DFT results

Formula & Space group & System & Functional & Result \\
\hline
LiAgPa2O6 & R3 & - & r2SCAN shifted to the HSE06 gap & E$_{onset}$ (direct absorption, α = 1/μm) 4.54 eV; calculated absorption onset relative to the band gap 0.33 eV; E$_{onset}$ (direct absorption, α = 10/μm) 4.95 eV; coefficient of direct absorption for 589 nm light 0.00 per μm; photovoltaic efficiency limit of a 0.5 μm film from direct optical transitions 0.0 % \\
Rh$_{4}$Co$_{4}$Si & I4/mmm & - & DFT-r2SCAN & formation energy -0.2 eV per atom \\
Sn$_{3}$TiSr & P6$_{3}$/mmc & vanadium on the titanium site, 1 out of 6 & MACE-MPA-0 (machine-learned potential) & substitutional energy 0.8 eV \\
CaAs & P$\bar{6}$2m & 300 K & r2SCAN+rVV10 & median heat-carrier MFP 41 nm; κ-weighted median phonon speed 2.8 km s⁻¹; median lifetime of heat-carrying phonons 12 ps \\
C & Fd-3m & Si on C's site next to interstitial C & DFT-HSE06 & pair binding energy for p-type limit, E$_{F}$ = E$_{v}$ (energy cost of separating the pair) 1.04 eV; pair binding energy for E$_{F}$ = E$_{v}$ + E$_{g}$/2 (energy cost of separating the pair) 1.19 eV; pair binding energy for n-type limit, E$_{F}$ = E$_{c}$ (energy cost of separating the pair) 3.01 eV; pair binding energy for neutral pair from neutral constituents (energy cost of separating the pair) 1.19 eV \\
Zr2N & P-31m & - & DFT-r2SCAN & mass per unit volume 6.79 g/cm³; cohesive energy 6.72 eV per atom; total DOS at the Fermi energy 0.745 per eV per atom \\
SnIrP & P2$_{1}$/c & - & DFT-HSE06 & calculated E$_{gap}$ 0.0 eV \\
Ca2Ni3PdP4 & P-4m2 & - & DFT-r2SCAN & average volume of calcium atoms by Bader partitioning 12.2 Å^3; average volume of nickel atoms by Bader partitioning 12.5 Å^3; average volume of palladium atoms by Bader partitioning 17.2 Å^3; average volume of phosphorus atoms by Bader partitioning 17.7 Å^3 \\
ordered CaHf$_{0.5}$Ti$_{0.5}$As$_{2}$ & P2/m & - & DFT-r2SCAN & DOS(E$_{F}$) 0.16 per eV per atom \\
C$_{12}$H$_{20}$N$_{10}$O$_{6}$Zn & P$\bar{1}$ & - & r2SCAN+rVV10 & per-atom electron population of the occupied Zn(3d) states 10; mean energy of the filled zinc 3d states measured from the valence band edge -3.45 eV; per-atom electron population of the occupied C(2p) states 2.8; mean energy of the filled carbon 2p states measured from the valence band edge -4.62 eV; per-atom electron population of the occupied O(2p) states 5.1; mean energy of the filled oxygen 2p states measured from the valence band edge -3.61 eV \\
Cu$_{2}$SrBSe$_{4}$ & I$\bar{4}$2m & - & DFT-r2SCAN & 450 nm reflectance 23 %; 550 nm reflectance 17 %; 633 nm reflectance 15 %; 650 nm reflectance 15 % \\
Zn$_{2}$Rh$_{4}$VGe & P4/mmm & - & DFT-r2SCAN & slope of ln(magnetic moment) vs. ln(volume) 1.79; bulk modulus −V(∂P/∂V) 211 GPa \\